Calculated properties

formula  space group  theory  colour CIELAB (L*)  colour CIELAB (a*)  colour CIELAB (b*)  colour CIELAB (C*)
NbPd14Zn  P4/mmm  r²SCAN  86  0.00  3  3